At the DFT-r2SCAN level, Ti6C4Sb (No. 63) shows an energy above hull (E_hull) of 20 meV per atom, a cohesive energy of 6.44 eV per atom, a density of states at the Fermi level of 0.28 per eV per atom, a γ_band of 7.3 mJ/(mol K²), a calculated density of 5.52 g cm⁻³ and a formation energy per atom including spin-orbit coupling of -0.884 eV per atom.

According to r2SCAN+U, CuIr2O6 (No. 136) has an energy above hull (E_hull) of 0.0 meV per atom, a density of states at the Fermi level of 0.36 per eV per atom, a γ_band of 7.56 mJ/(mol K²), a calculated density of 9.67 g cm⁻³ and a formation energy per atom including spin-orbit coupling of -0.928 eV per atom.

According to DFT-r2SCAN, Hf2IrAu3 (No. 99) has an energy above hull (E_hull) of 12 meV per atom, a cohesive energy of 5.70 eV per atom, a density of states at the Fermi level of 0.43 per eV per atom, a γ_band of 6.06 mJ/(mol K²), a calculated density of 17.65 g cm⁻³ and a formation energy per atom including spin-orbit coupling of -0.702 eV per atom.

At the DFT-r2SCAN level, Mg2CuAu5 (No. 55) shows an energy above hull (E_hull) of 17 meV per atom, a cohesive energy of 3.42 eV per atom, a density of states at the Fermi level of 0.30 per eV per atom, a γ_band of 5.68 mJ/(mol K²), a calculated density of 13.74 g cm⁻³ and a formation energy per atom including spin-orbit coupling of -0.376 eV per atom.

At the DFT-r2SCAN level, PaRuPt2 (No. 123) shows an energy above hull (E_hull) of 0.0 meV per atom, a cohesive energy of 6.94 eV per atom, a density of states at the Fermi level of 0.82 per eV per atom, a γ_band of 7.76 mJ/(mol K²), a calculated density of 17.49 g cm⁻³ and a formation energy per atom including spin-orbit coupling of -0.945 eV per atom.

According to DFT-r2SCAN, La6FeSn2 (No. 225) has an energy above hull (E_hull) of 30 meV per atom, a cohesive energy of 4.33 eV per atom, a density of states at the Fermi level of 0.66 per eV per atom, a γ_band of 13.95 mJ/(mol K²), a calculated density of 6.73 g cm⁻³ and a formation energy per atom including spin-orbit coupling of -0.464 eV per atom.

At the r2SCAN+rVV10 level, CoPt2Se6 (No. 12) shows an energy above hull (E_hull) of 49 meV per atom, a cohesive energy of 4.08 eV per atom, a density of states at the Fermi level of 0.34 per eV per atom, a γ_band of 7.20 mJ/(mol K²), a calculated density of 8.13 g cm⁻³ and a formation energy per atom including spin-orbit coupling of -0.365 eV per atom.

At the DFT-r2SCAN level, ZrPd2Si2 (No. 139) shows an energy above hull (E_hull) of 15 meV per atom, a cohesive energy of 5.46 eV per atom, a density of states at the Fermi level of 0.46 per eV per atom, a γ_band of 5.40 mJ/(mol K²) and a calculated density of 7.57 g cm⁻³.